## Sc4PdGe3 in Pmm2
DFT-r2SCAN results
plasma frequency: 3.01 eV
root mean square (RMS) electron velocity on the Fermi surface: 3.41 ×10⁵ m/s
ρλ: 20.3 ×10⁻¹⁶ Ω m²
minimum unscreened plasma frequency: 1.97 eV
maximum Drude plasma frequency: 3.74 eV
best-axis ρλ: 15.5 ×10⁻¹⁶ Ω m²

## TlEr2Cu3S5 in Cmcm
DFT-r2SCAN results
Tl 6s electron count per atom (filled states): 1.9
Tl 6s-band center vs. VBM (occupied states): -4.83 eV
Tl 6p electron count per atom (filled states): 0.9
Er 5d electron count per atom (filled states): 2.0
Cu 3d electron count per atom (filled states): 9.7
Cu 3d-band center vs. VBM (occupied states): -2.03 eV

## RbHBrCl in Cm
r2SCAN+rVV10 results
E_f: -1.28 eV/atom

## NZP-type RbTi2(PO4)3
DFT-r2SCAN results
energy spacing of the two uppermost valence bands: 0.02 eV

## Mg2VN3 in Cmc21, V on Mg's site
DFT-HSE06 results
ε(+3/+2) − E_v: 0.84 eV
E_c − ε(+3/+2): 2.22 eV
ε(+2/+1) − E_v: 1.43 eV
E_c − ε(+2/+1): 1.62 eV
ε(+1/0) − E_v: 2.58 eV
E_c − ε(+1/0): 0.47 eV

## CoMnB2O5 in P-1
r2SCAN+U results
O 2p electron count per atom (filled states): 5.1
O 2p-band center vs. VBM (occupied states): -4.33 eV

## BaZn2(AsO4)2 in P21/c
DFT-HSE06 results
computed energy gap: 4.92 eV

## Ba2AgIn2(010) in C2/m, film thickness 5.2 Å
DFT-r2SCAN results
remark: doubtful: it includes the strain energy of another functional's geometry
specific surface energy: 0.56 J/m^2

## W8Pt in I4/mmm
DFT-r2SCAN results
theoretical density: 19.23 g/cc
avg. NN distance r_NN: 2.717 Å
cell length a: 9.444 Å
lattice parameter c: 3.226 Å
average distance from the W site to its first coordination shell: 2.860 Å

## A15 Ta3Au(110)
DFT-r2SCAN results
E_vac − E_F: 4.44 eV

## Sc2Pt4InAl in P-3m1
DFT-r2SCAN results
ε_1 at 633 nm: 0.18
imaginary permittivity ε″ at 633 nm: 14

## La3Rh2Ir in C2/m
DFT-r2SCAN results
cell volume per atom: 24.9 Å3/atom